Q: What does DFT (LDA) give for ScAgI4 (P2/m)?
A: The unit cell volume (Z = 1) is 193.4 Å³.

Task: estimate the PET-MAD-S 1.6 (machine-learned potential) result for HfCu3Se3S (R3m).
Answer: unit cell volume (hexagonal axes) 540.4 Å³ and number of atoms in the cell 24

Q: What does DFT (PBEsol) give for tetragonal SrNbIr (P4/nmm, #129)?
A: The unit cell volume (Z = 2) is 148.5 Å³ and the volume per atom is 24.74 Å³.

Task: estimate the r2SCAN+U+rVV10 result for MnSbF2 (R-3m).
Answer: unit cell volume (hexagonal axes) 238.4 Å³ and number of formula units Z 3

Task: estimate the DFT (PBEsol) result for monoclinic Si2GeO6 (C2, #5).
Answer: unit cell volume 235.5 Å³ and number of atoms in the cell 18

Task: estimate the DFT (r2SCAN) result for triclinic SrBC2Cl (P1, #1).
Answer: unit cell volume 175.8 Å³ and number of formula units Z 2

Q: What does DFT (r2SCAN) give for LaYV2O8 (I-4m2)?
A: The unit cell volume is 342.0 Å³ and the number of formula units Z is 2.

Q: What does DFT (PBEsol) give for CuPt-ordered In2PAs (R3m, #160)?
A: The unit cell volume (hexagonal axes) is 321.5 Å³ and the number of atoms in the cell is 12.

Task: estimate the r2SCAN+U+rVV10 result for monoclinic AgVNO5 (C2/m, #12).
Answer: unit cell volume (160 atoms) 1963 Å³

Q: What does MACE-MPA-0 (machine-learned potential) give for orthorhombic strontium titanium oxide (SrTiO3) (Amm2, #38)?
A: The unit cell volume (10 atoms) is 123.7 Å³.

Task: estimate the DFT (PBEsol) result for RuPd2Si4 (R-3m).
Answer: unit cell volume (hexagonal axes, 21 atoms) 320.4 Å³

Task: estimate the DFT (r2SCAN) result for monoclinic Ca5Ge2N6 (C2/c, #15).
Answer: unit cell volume (Z = 4) 782.1 Å³

Q: What does rVV10 give for LaTlI (P-3m1)?
A: The unit cell volume (6 atoms) is 227.0 Å³.

Q: What does DFT (LDA) give for monoclinic RhCo5 (C2/m, #12)?
A: The unit cell volume is 127.7 Å³, the number of atoms in the cell is 12 and the volume per atom is 10.64 Å³.

Q: What does DFT (r2SCAN) give for monoclinic lithium orthoantimonate (Li3SbO4) (C2/c, #15)?
A: The unit cell volume (Z = 4) is 300.2 Å³.

Q: What does r2SCAN+rVV10 give for monoclinic Ga2V2O7 (C2/m, #12)?
A: The unit cell volume is 251.9 Å³ and the number of formula units Z is 2.